{"compound": "NbW₃Co₃NiGe₄", "space_group": "Pm", "method": "r2SCAN+rVV10", "E_f [eV/atom]": -0.08}